DFT results

With r2SCAN, we obtain for hexagonal YAgSi (P6̄2m) a volume of the conventional unit cell (Z = 3) of 179.8 Å³.